compound & space group & method & magnitude of the exchange splitting of the conduction band edge [eV] & energy of the next band above the CBM at the same k-point, relative to the CBM [eV] & minimum splitting between the top two valence bands near the VBM [eV] & m$_h$* along the lightest direction [m0] & maximum eigenvalue of the hole effective-mass tensor [m0] & abs(E$_v$↑ − E$_v$↓) [eV] \\
\hline
TaSbO5 & Cc & a calculation of effective masses (r²SCAN on HSE06's structure, without spin-orbit coupling) & 0.00 & 0.63 & 0.10 & 3.88 & 17.5 & 0.00 \\
HfAs2O7 & P21/c & a calculation of effective masses (r²SCAN on HSE06's structure, without spin-orbit coupling) & 0.00 & 0.32 & 0.00 & 7.13 & 16.75 & 0.00 \\